formula & symmetry & case & theory & longitudinal modulus C$_{L}$ as entered in AMSET [GPa] \\
\hline
YAgSe2 & P3m1 & temperature: 900, bands: hse06, carriers: holes, doping: 19 & strained cells' stresses (r2SCAN) & 76 \\